DFT results

| Formula | Space group | Case | Theory | Remark | Result |
|---|---|---|---|---|---|
| a-As32Ge30Te38 | - | - | r²SCAN+rVV10 | a learned potential made the glass; this method failed its lab check; its conductivities tend to be low | κAF at 600 K 0.158 W/mK |
| Y3ZnGa | Cmcm | - | DFT-r2SCAN | - | formation energy from the elements -0.43 eV per atom |
| IrCu2 | P-3m1 | - | DFT-HSE06 | - | formation energy from the elements 0.07 eV per atom |
| Mn4NiCu5 | P3m1 | - | MACE-MPA-0 (machine-learned potential) | not the ground state | elastic tensor component C44 38.55 GPa; isotropic Poisson ratio (VRH) 0.287; polycrystalline longitudinal elastic wave velocity vl 4.196 km/s; aggregate shear-wave velocity VS 2.295 km/s; Debye temperature derived from elastic moduli 333.4 K |
| Ca3PtSn3Ge2 | P-62m | - | DFT-r2SCAN | - | Ca 3d PDOS at EF (states/eV/Ca atom) 0.20; Pt 5d PDOS at EF (states/eV/Pt atom) 0.34; Sn 5s PDOS at EF (states/eV/Sn atom) 0.11; Sn 5p PDOS at EF (states/eV/Sn atom) 0.29; Ge 4s PDOS at EF (states/eV/Ge atom) 0.069; Ge 4p PDOS at EF (states/eV/Ge atom) 0.27 |
| Y6Rh2Ag | Immm | - | DFT-r2SCAN | - | worst-axis ρ0λ 47.4 ×10⁻¹⁶ Ω m²; current spin polarization -14 % |
| I4/mmm La2BiO2(101) on P-421m AgYTe2(101) | - | - | r²SCAN+rVV10 | - | shortest nearest-neighbor distance across the interface 2.06 Å; interfacial dipole -2.19 eV |
| NbTa5 | Cmmm | - | DFT (LDA) | - | DOS near EF (about ±0.4 eV) 1.377 states/eV per atom |
| Sc7GeS5 | Cmcm | (001) surface plane, terminated by half a layer of S, with Sc, S and Sc beneath | DFT-r2SCAN | - | azimuthally averaged tensile surface stress 1.2 N/m |
| Ti5Ru6Al | Immm | - | vdW-DF3-opt2 | - | formation energy from the elements -0.78 eV per atom |
| Rb4CuSi2O7 | P-1 | (1-21) surface plane, terminated by O (out of SiO), with Si (out of SiO) and RbO beneath | DFT-r2SCAN | - | local magnetic moment of the topmost Cu atoms 0.60 μ_B |
| TaSe3 | P21/m | - | r²SCAN+rVV10 | - | density 7.92 g cm⁻³; E_compound − E_competing phases -52 meV per atom; atomisation energy per atom 4.84 eV per atom; density of states at the Fermi energy 0.15 per eV per atom |
| SrLaPt10 | Pmmm | - | DFT-r2SCAN | metallic, and in good metals electrons carry most of the heat | K/μ 2.43; longitudinal sound velocity 4.21 km/s; transverse sound velocity 2.17 km/s; average acoustic velocity 2.43 km/s; Debye characteristic temperature 273 K; minimum lattice thermal conductivity 0.68 W/mK |
| Y2Pt6Al | C2/m | (001)-plane biaxial strain: -0.75% | DFT-r2SCAN | - | lattice parameter a 9.528 Å; unit-cell edge length b 5.538 Å; c-axis lattice parameter 6.285 Å; density 14.20 g cm⁻³; avg. NN distance rNN 2.584 Å; min. Y–1NN distance 2.948 Å |
| ScPtZn4 | P6/mmm | - | DFT-r2SCAN | - | shear modulus of elasticity 51.5 GPa; Young's modulus 135 GPa; Poisson's ratio ν 0.31; density 9.14 g cm⁻³; B 118 GPa; universal elastic anisotropy index 0.14 |
| Sn2Ge2S3Se5 | P3m1 | neutral Ge vacancy (next to 6 Se), 36-atom cell, from the pure elements | r²SCAN+D3(BJ) | - | defect formation enthalpy ΔHf 3.08 eV |
| Sc3AgAl2 | P4/mmm | same cell size and shape as Sc3CuAl2 | HISS | - | computed bandgap 0.00 eV |
| ordered InAs0.75P0.25 | Pmm2 | (010) surface plane, InAs-terminated, with InAs and InP beneath, from the bulk band edges | DFT-HSE06 | - | surface electron affinity (EA) 4.58 eV |
| Cmcm Hf3AlN(001) on Pm-3m LaPd3(110) | - | - | r²SCAN+rVV10 | - | interfacial work of separation 4.00 J/m²; shortest nearest-neighbor distance across the interface 2.47 Å; work function difference (Hf3AlN minus LaPd3) -0.243 eV |
| Na4Ga3Ti3O12Cl | P-43n | - | DFT-r2SCAN | - | bulk modulus B 45 GPa |
| NiGe (001) grown on SrCuAs (10-10) | - | - | r²SCAN+rVV10 | this method failed a lab check: work of separation | interfacial work of separation 1.40 J/m² |
| BaMgPt2Zn | I-4m2 | - | DFT-PBEsol | - | lowest optical phonon frequency at Γ (imaginary shown as negative) 76.09 cm^-1; phonon-induced electrical resistivity parallel to the basal plane at room temperature 19.01 μΩ·cm; ρc (phonon-limited, 300 K) 17.36 μΩ·cm; electron-phonon coupling strength λ 0.245; electronic MFP λe (T = 300 K) 11.84 nm |
| Na14Mn2O9 | P-3 | (10-10) surface plane, Na-terminated, with NaO beneath, from the bulk band edges | DFT-HSE06 | - | valence band maximum below the vacuum level 3.24 eV |
| FeNiZn2 | P4mm | iron-site osmium, substitution level 1/8 | DFT-HSE06 | - | DOS near EF (about ±0.4 eV) 0.277 states/eV per atom; spin polarisation near the Fermi level -24.71 %; total spin moment per cell 26.05 μ_B; highest spin moment of any atom 3.257 μ_B |
| CsNaSb | I4/mmm | - | r²SCAN+rVV10 shifted to the HSE06 gap | - | refractive index in the long-wavelength limit 2.57; high-frequency dielectric constant 6.62; index of refraction at 589 nm 2.88; static electronic birefringence 0.226; optical anisotropy Δn (589 nm) 0.639; lowest photon energy with direct absorption coefficient α_dir ≥ 1 μm⁻¹ 0.86 eV |
| BaNdEuNbO6 | P-1 | - | DFT-HSE06 | 4f levels left out | computed electronic band gap Eg with SOC included 1.49 eV |
| Sr3Ga2P4 | Pnnm | - | HSE06+SOC | - | Seebeck coefficient S of the undoped material at 600 K -219 μV/K; Seebeck coefficient S of the undoped material at 900 K -206 μV/K |
| Co3Te8 | R-3 | - | DFT-r2SCAN | - | average spin moment ms per Co site including the moments it induces 0.32 μ_B |
| GeSi2O6 | C2/c | - | DFT-r2SCAN | - | density 3.24 g cm⁻³; E_compound − E_competing phases 32 meV per atom; atomisation energy per atom 5.95 eV per atom |
| ordered In0.5Al0.5Si | P4/mmm | - | rev-vdW-DF2 | - | DOS near EF (about ±0.2 eV) 0.441 states/eV per atom; Fermi velocity averaged over the Fermi surface 9.296 10⁵ m/s |
| Y3Bi2S | P-3m1 | - | AM05 | - | DOS near EF (about ±0.4 eV) 0.340 states/eV per atom |
| RbErO2 (10-11) grown on CdGeAs2 (110) | - | - | r²SCAN+rVV10 | - | interfacial work of separation 0.75 J/m²; shortest nearest-neighbor distance across the interface 1.94 Å; interfacial dipole -4.13 eV |